CsI [Fm-3m], holes by r²SCAN + spin-orbit coupling → Seebeck coefficient at 600 K (doping 1e+18 per cm³) 776 μV/K, Seebeck coefficient at 600 K (doping 1e+19 per cm³) 578 μV/K, Seebeck coefficient at 600 K (doping 1e+20 per cm³) 381 μV/K, Seebeck coefficient at 600 K (doping 1e+21 per cm³) 190 μV/K
Lu2ScS4 [Cm] by SevenNet-l3i5 (machine-learned potential) → shear modulus (Hill average) 32.16 GPa, Young's modulus (Hill average) 81.83 GPa, highest zone-centre vibration of the computed cell 332.1 cm⁻¹, energy of mixing from Sc3S4 and Lu3S4 in the C2/m structure -0.187 meV/atom, Poisson's ratio (Hill average) 0.272, longitudinal speed of sound in a polycrystal 4.280 km/s
cubic CaNa₁₀Si₁₂ [I4̄3m] by r²SCAN → r2SCAN gap without the coupling 1.17 eV
monoclinic Au₆Ga₂Sb [C2/m] by r²SCAN → quadrupole coupling size (Sb) 239 MHz, highest NQR line (Sb) 71.8 MHz
monoclinic BiLa₄Se₂Sn [P2/m] by r²SCAN+rVV10 → resistivity times mean free path along worst axis 33.3 ×10⁻¹⁶ Ω m²
ZrNH [F-43m] by OFR2 → volume 10 Å³/atom
cubic CoIrTi₂ [Fm3̄m] by r²SCAN → sizes of spin moments (with spin-orbit coupling, Co) 1.63 μB, net spin moment (with spin-orbit coupling) 1.69 μB per formula unit
cubic Ag₄FeHf [F4̄3m] by HISS → net magnetic moment 0.3 μB/atom
monoclinic CaLi₂S₄Th [P2/m] by r²SCAN → electron mass (at 2° from [101]) 0.52 m_e, electron mass (along b) 0.66 m_e, electron mass (along [10−1]) 2.6 m_e
hexagonal AuS₂Ta [P6̄m2] by r²SCAN (remark: may be too low, without LO-TO splitting) → highest phonon frequency 460 cm-1
triclinic Br₂PdSe₆ [P1̄], valence-band holes by r²SCAN + spin-orbit coupling (remark: The undoped crystal's own electrons and holes change the coefficient by 10 μV/K or more up to 10¹⁹ per cm³ at 900 K, and the second set's often at heavier doping and lower temperature too. Those values hang on the gap, and on giving electrons and holes the same relaxation time. r2SCAN usually makes a gap too narrow. HSE06 gives these bands a gap of 1.60 eV) → Seebeck coefficient at 300 K (doping 1e+18 per cm³) 543 μV/K, Seebeck coefficient at 300 K (doping 1e+19 per cm³) 346 μV/K, Seebeck coefficient at 300 K (doping 1e+20 per cm³) 163 μV/K, Seebeck coefficient at 300 K (doping 1e+21 per cm³) 52 μV/K
monoclinic LaO₆RhTi [C2] by HSE → computed least direct gap 1.75 eV
monoclinic FGaTe [Pm] by r²SCAN+rVV10 → energy above hull 112 meV/atom, cohesive energy 3.55 eV/atom, density 5.26 g/cm³, formation energy with spin-orbit coupling -1.403 eV/atom
monoclinic GeIr₂La₂ [C2/c] by r²SCAN → elastic constant (C11) 159 GPa, elastic constant (C12) 98.4 GPa, elastic constant (C13) 83.3 GPa, elastic constant (C22) 145 GPa, elastic constant (C23) 87.7 GPa, elastic constant (C33) 141 GPa
orthorhombic AsKPdRb [Ama2] by r²SCAN+rVV10 → nearest neighbours (Pd–As) 2.43 Å, nearest neighbours (Rb–As) 3.40 Å, nearest neighbours (K–As) 3.42 Å
cubic AlFeLiMo [F4̄3m] by r²SCAN → permittivity at 633 nm (ε1) -6.6, permittivity at 633 nm (ε2) 37